Q: What does DFT (r2SCAN) give for tetragonal InCdLiF6 in P42nm?
A: The unit cell volume is 238.3 Å³, the number of atoms in the cell is 18 and the volume per atom is 13.24 Å³.

Q: What does DFT-PBEsol give for HfZrPt2Pd4 in P4/mmm?
A: The cell volume is 125.4 Å³ and the number of formula units Z is 1.

Task: estimate the DFT-PBEsol result for rhombohedral Cu2BaSi in R-3m.
Answer: unit cell volume (hexagonal axes) 247.1 Å³ and number of formula units Z 3

Task: estimate the rVV10 result for ErPO4 in I41/amd.
Answer: volume of the unit cell 288.2 Å³ and number of formula units Z 4

Task: estimate the rVV10 result for trigonal TiSn2S3Se3 in P3m1.
Answer: conventional cell volume (Z = 1) 216.3 Å³

Task: estimate the DFT (r2SCAN) result for hexagonal LaO3H3 in P63/m.
Answer: cell volume (Z = 2) 142.8 Å³

Task: estimate the DFT (r2SCAN) result for orthorhombic AlGa5N6 in Pmm2.
Answer: unit cell volume (12 atoms) 134.5 Å³

Task: estimate the r2SCAN+D4 result for trigonal HgCd2Te3 in P3m1.
Answer: cell volume V 209.6 Å³, number of atoms in the cell 6 and volume per atom 34.94 Å³

Task: estimate the PET-OMAD-S (machine-learned potential) result for monoclinic B3Al2NP4 in Cm.
Answer: unit-cell volume 305.5 Å³, number of formula units Z 2 and volume per atom 15.27 Å³

Q: What does r2SCAN+rVV10 give for tetragonal CoK5O2Te in P4/mmm?
A: The unit cell volume (Z = 1) is 253.4 Å³.

Q: What does hybrid DFT (HSE06) give for triclinic CsHS2O7 in P-1?
A: The cell volume is 377.9 Å³, the number of formula units Z is 2 and the volume per atom is 17.18 Å³.

Q: What does r2SCAN+rVV10 give for BaSnH2Cl8 in P-1?
A: The conventional cell volume (Z = 1) is 308.3 Å³.

Task: estimate the DFT (r2SCAN) result for Li2BeF4 in Pmn21.
Answer: conventional cell volume 142.9 Å³ and number of formula units Z 2

Q: What does DFT-PBE give for cubic AgAs3 in Pm-3m?
A: The cell volume V is 77.83 Å³ and the number of formula units Z is 1.

Q: What does hybrid DFT (HSE06) give for RbAgHfTe3 in P21/m?
A: The cell volume V is 397.9 Å³ and the number of atoms in the cell is 12.

Q: What does TM give for triclinic ordered HfPtZn0.5Hg0.5 in P-1?
A: The volume of the unit cell is 105.3 Å³, the number of atoms in the cell is 6 and the volume per atom is 17.55 Å³.

Task: estimate the DFT (LDA) result for SrSn2Se3 in Immm.
Answer: unit-cell volume 323.1 Å³ and number of formula units Z 2

Task: estimate the DFT (r2SCAN) result for tetragonal Au2CaP4 in I4/mmm.
Answer: volume of the conventional unit cell (14 atoms) 292.4 Å³ and volume per atom 20.88 Å³

Task: estimate the DFT-PBEsol result for monoclinic NiPdGe2 in P21/m.
Answer: conventional cell volume (Z = 2) 116.0 Å³

Task: estimate the PET-MAD-S 1.6 (machine-learned potential) result for orthorhombic Au4RbFr3 in Pmmm.
Answer: volume of the unit cell (Z = 1) 316.2 Å³

Q: What does DFT (r2SCAN) give for rhombohedral TaNi2ScO6 in R3?
A: The unit cell volume (hexagonal axes) is 323.1 Å³ and the number of atoms in the cell is 30.

Task: estimate the rev-vdW-DF2 result for monoclinic Hg4TeI2 in C2.
Answer: conventional cell volume 470.8 Å³ and number of formula units Z 2

Q: What does PBE+U give for LiCoNbO4 in P4322?
A: The volume of the unit cell (Z = 4) is 322.3 Å³ and the volume per atom is 11.51 Å³.

Q: What does DFT (r2SCAN) give for tetragonal SrBaO2 in P4/mmm?
A: The cell volume V is 77.51 Å³ and the number of formula units Z is 1.

Q: What does DFT-PBEsol give for rhombohedral In2Sc2Se in R-3m?
A: The cell volume V (hexagonal axes) is 347.1 Å³ and the number of formula units Z is 3.

Task: estimate the DFT (r2SCAN) result for trigonal PtCs2F6 in P-3m1.
Answer: volume of the unit cell 168.3 Å³ and number of formula units Z 1

Task: estimate the HSE06+D3 result for LuScH2Br4 in P-62m.
Answer: unit-cell volume 498.1 Å³, number of formula units Z 3 and volume per atom 20.76 Å³

Q: What does DFT (r2SCAN) give for CsYO2 in P63/mmc?
A: The unit cell volume is 148.1 Å³, the number of atoms in the cell is 8 and the volume per atom is 18.51 Å³.

Q: What does PET-OMat-S (machine-learned potential) give for monoclinic Zr4GeSi7 in C2?
A: The volume of the conventional unit cell is 406.9 Å³, the number of formula units Z is 2 and the volume per atom is 16.95 Å³.

Q: What does optB88-vdW give for trigonal Ga3Zn3Te2SeI3 in P31m?
A: The volume of the unit cell is 372.6 Å³ and the number of atoms in the cell is 12.

Q: What does DFT (r2SCAN) give for rhombohedral Si2O3 in R-3c?
A: The cell volume (hexagonal axes) is 457.8 Å³ and the number of atoms in the cell is 30.

Task: estimate the GFN1-xTB (tight binding) result for wurtzite GaAs.
Answer: volume of the conventional unit cell 96.27 Å³ and number of atoms in the cell 4